DFT results

C₁₂H₇CeN₂O₇ (Cc) by HSE06 → calculated least direct gap 2.28 eV
AuIr₂Ti (P4/mmm), on the lattice of TiIr2Cu by HSE12 → density of states within about 0.2 eV of the Fermi level 0.421 states/eV per atom, mean Fermi velocity 5.471 10⁵ m/s
2H-zinc selenide by r2SCAN (remark: signs depend on the cell's orientation) → Pockels coefficient (r33) -2.68 pm/V, Pockels coefficient (r13) 1.24 pm/V, Pockels coefficient (r51) 1.19 pm/V
CaMgZn2O4 (I-42m) by r2SCAN → nearest neighbours (Mg–O) 1.96 Å, nearest neighbours (Zn–O) 2.00 Å, nearest neighbours (Ca–O) 2.22 Å
TiTa₃P₆O₂₄ (P1) by r2SCAN+U → calculated least direct gap 1.20 eV, calculated band gap with spin-orbit coupling 1.11 eV
BeZnTe₂ (Pmn2₁), at 300 K by r2SCAN+rVV10 → lattice thermal conductivity (a) 20 W/(m K), lattice thermal conductivity (b) 17 W/(m K), lattice thermal conductivity (c) 17 W/(m K)
Co2Pt2Ni (Imm2) by SCAN+rVV10 → magnetic moment 1.07 μB per atom
TiSnS2 (R-3m) by r2SCAN → states at the Fermi level 0.57 per eV per atom
C₁₇H₁₇ClN₂O₃ (P1̄), chlorine-site vacancy (V_Cl) by r2SCAN+rVV10 with HSE06 band edges (remark: Its formation energy is below zero at every Fermi level, so either the crystal takes up this defect in bulk, or a competing phase that would limit it isn't listed) → zero phonon line (hole capture at charge -1) 2.35 eV, relaxation energy (hole capture at charge -1) 0.38 eV, mean phonon energy (hole capture at charge -1) 138 meV, classical barrier to nonradiative capture (hole capture at charge -1) 2.52 eV, emission peak if radiative (hole capture at charge -1) 1.96 eV, emission width at 300 K (hole capture at charge -1) 0.54 eV
Ca3W2N6 (I4/mmm), holes by r2SCAN + spin-orbit coupling (remark: The undoped crystal's own electrons and holes change the coefficient by 10 μV/K or more up to 10²¹ per cm³ at 300 K, up to 10²¹ at 600 K and up to 10²¹ at 900 K, and the second set's often at heavier doping and lower temperature too. Those values hang on the overlap, and on giving electrons and holes the same relaxation time. r2SCAN can close a real gap. HSE06 gives these bands no gap) → Seebeck coefficient at 300 K (doping 1e+18 per cm³) 3 μV/K, Seebeck coefficient at 300 K (doping 1e+19 per cm³) 3 μV/K, Seebeck coefficient at 300 K (doping 1e+21 per cm³) 4 μV/K
CaCu10In (Pmmm) by r2SCAN → width of hyperbolic range 0.00 eV, mean interband ε2 from 800 to 2500 nm 42
LuY3O6 (C2), Mg on Lu's site, site 4c at 0.25 0.28 0.22 by r2SCAN with HSE06 band edges → transition level above valence band (0/-1) 1.19 eV, transition level below conduction band (0/-1) 4.41 eV